Calculated properties

Pb₆S₃Se₂Te (#12) by hybrid DFT (HSE06) (remark: doubtful) -> conduction-band effective mass 0.16 m₀
AgZn₂GaSe₄ (#121) by DFT (r2SCAN) -> conduction-band effective mass 0.12 m₀
Rb₂PdF₃Cl (#38) by DFT (PBEsol) (remark: doubtful) -> conduction-band effective mass 2.04 m₀
YAuTe₂ (#8) by r²SCAN+rVV10 -> conduction-band effective mass 0.48 m₀
NaTiVO₅ (#15) by DFT (r2SCAN) -> conduction-band effective mass 1.10 m₀
CrHfF₆ (#139) by r²SCAN+U -> conduction-band effective mass 2.00 m₀
Cu₂ZnSiSe₂S₂ (#42) by DFT (r2SCAN) -> conduction-band effective mass 0.20 m₀
CsKMgF4 (I4mm) by DFT (r2SCAN) -> conduction-band effective mass 0.58 m₀